Computed values

Mg₂MnCl₆ (C2/m, monoclinic), ↑↓↑↓ spin stacking of (010) planes by rMS-RPBEl (remark: doubtful: it includes the strain energy of another functional's geometry) => energy relative to the FM-initialized state 1.80 meV per Mn atom